DFT results

rhombohedral Ti$_3$C in R$\bar{3}$c, no. 167 by mBEEF => unit-cell volume (hexagonal axes) 340.3 Å³, number of formula units Z 6
orthorhombic GaRu$_5$ in Cmmm, no. 65 by HSE06 => unit cell volume (12 atoms) 162.7 Å³, volume per atom 13.56 Å³
wurtzite-stannite MgCu$_2$SiSe$_4$ by r2SCAN => unit cell volume 351.5 Å³, number of atoms in the cell 16
CaLaAuGa in F-43m by r2SCAN => conventional cell volume (Z = 4) 409.0 Å³
Sc3GaN4 in Fmmm by PBEsol => volume of the unit cell 690.5 Å³, number of formula units Z 8, volume per atom 10.79 Å³
monoclinic Ga$_2$AgCuMn$_4$ in Pm, no. 6 by PET-OMat-S (machine-learned potential) => unit cell volume (Z = 1) 103.9 Å³
C3H4O2Se in P-1 by r2SCAN+rVV10 => unit-cell volume 223.2 Å³, number of atoms in the cell 20
tetragonal Zn$_2$Au$_2$La in I4/mmm, no. 139 by r2SCAN-L => unit cell volume (Z = 2) 211.4 Å³
CeNbRu2 in P4/mmm by r2SCAN => volume of the unit cell 71.60 Å³, number of atoms in the cell 4
trigonal Zr$_2$HfCu$_6$As$_6$ in P$\bar{3}$1m, no. 162 by r2SCAN => cell volume 256.0 Å³, number of atoms in the cell 15
orthorhombic TiLaSbS$_6$ in Pnma, no. 62 by r2SCAN+rVV10 => unit cell volume 845.6 Å³, number of atoms in the cell 36
monoclinic Sn$_2$YLa in Pm, no. 6 by PBEsol => volume of the unit cell 115.5 Å³, number of atoms in the cell 4
trigonal Al$_2$LuYO$_6$ in P$\bar{3}$m1, no. 164 by PBEsol => cell volume (10 atoms) 114.8 Å³, volume per atom 11.48 Å³
gillardite (Cu$_3$NiO$_6$H$_6$Cl$_2$) by r2SCAN+U => volume of the unit cell (hexagonal axes, 54 atoms) 561.1 Å³, volume per atom 10.39 Å³
monoclinic NiRuGeSi in P2$_1$, no. 4 by PBEsol => cell volume (Z = 2) 101.1 Å³, volume per atom 12.63 Å³
tetragonal TiMgBaTe$_4$ in I$\bar{4}$, no. 82 by r2SCAN => unit cell volume 529.5 Å³, number of atoms in the cell 14